Simulation summary

Formula  Symmetry  System  Method  Least direct gap by G0W0 from r2SCAN [eV]  Excess of the least direct gap over the band gap by G0W0 from r2SCAN [eV]
Ba4GeTe2  #122  start: r²SCAN  G0W0@r2SCAN  1.19  0.00